trigonal V3WAl2C2 in P3m1, #156 by r2SCAN → shear modulus 138 GPa, modulus of elasticity 336 GPa, Poisson's ratio ν 0.21, ρ_calc 7.06 g/cc, bulk modulus B 196 GPa, universal anisotropy index (5G_V/GR + KV/KR − 6) 0.14